- Fe2Ge in Pbcm: r²SCAN+rVV10 net moment per formula unit 4.94 μB
- Fe2Zn3 in P-3m1: HSE06 hybrid DFT (remark: another spin order may be lower) magnetic moment 5.33 μB per formula unit
- Mg2TiO4 in P4122: r2SCAN meta-GGA magnetic moment 0.00 μB/formula unit
- orthorhombic FeSi2: DFT-LDA total spin moment per formula unit 0.00 μB
- TlRhNpS3 in P21/m: r²SCAN+rVV10 total magnetic moment 0.00 μB per formula unit
- Li2SrIn2Ge2 in R-3m: r2SCAN meta-GGA magnetic moment 0.00 μB per formula unit
- Pt6InSn in Fm-3m: r2SCAN meta-GGA magnetic moment 0.00 μB per formula unit
- NaCdInI4 in Pnma: r2SCAN meta-GGA magnetic moment 0.00 μB per formula unit
- Ag3Ni2F7 in Cm: r²SCAN+U magnetic moment 0.00 μB per formula unit
- FeAu2Sb in I4/mmm: WC (remark: not the ground state) magnetic moment 2.74 μB per formula unit
- Mn3GaVSe8 in R3m: r2SCAN meta-GGA magnetic moment 0.00 μB/formula unit
- CoAl3O6 in R3: r²SCAN+U total magnetic moment 0.00 μB/formula unit
- Rb2Cd2O3 in P21/c: r²SCAN+rVV10 magnetic moment 0.00 μB/formula unit
- TlLaTe2 in P63/mmc: r2SCAN meta-GGA total spin moment 0.00 μB/formula unit
- InNiZrF7 in Cmcm: PBE+U (remark: another spin order may be lower) magnetic moment 2.0 μB per formula unit
- MnCrS2Cl in Pnma: r²SCAN+rVV10 magnetic moment 0.00 μB/formula unit
- FeAs2 in I4/mcm: r2SCAN meta-GGA magnetic moment per formula unit 2.7 μB
- NaBiTi2O6 in Pc: r2SCAN meta-GGA net moment per formula unit 0.00 μB
- NaYbP2S6 in P-1: revPBE+D3 total magnetic moment per formula unit 0.92 μB
- CaMnSb2 in P4/nmm: PBEsol+SOC (remark: not the ground state) total spin moment 3.08 μB/formula unit
- quartz-type BPO4 in P3121: r²SCAN0 magnetic moment per formula unit 0.00 μB
- Co4NiPt4Cu in Cm: HSE06 hybrid DFT (remark: another spin order may be lower) total magnetic moment per formula unit 10.25 μB
- ScOs2 in P63/mmc: DFT (PBEsol) magnetic moment per formula unit 0.00 μB
- Li2MnO3 in Immm: r²SCAN+U magnetic moment 0.00 μB per formula unit
- WO3 in P4/nmm: HSE06 hybrid DFT total magnetic moment 0.00 μB/formula unit
- Pd2CoCuO4 in P2/m: AM05 (remark: doubtful: the smearing may have much effect on the result) total magnetic moment 0.00 μB per formula unit
- AgCoCl3 in Cmc21: HISS (remark: not the ground state) net magnetic moment per formula unit 3.0 μB
- Cu3In2O6 in C2/m: HSE06 hybrid DFT net moment 0.00 μB/formula unit
- AlN in P3m1: r2SCAN meta-GGA net moment per formula unit 0.00 μB
- MnRuBr5 in C2/m: r²SCAN+U+rVV10 net moment 4.00 μB/formula unit
- Y2BiO4Cl in P4/mmm: HSE06+D3 magnetic moment per formula unit 0.00 μB
- Li2CuAl in F-43m: r2SCAN meta-GGA total magnetic moment 0.00 μB per formula unit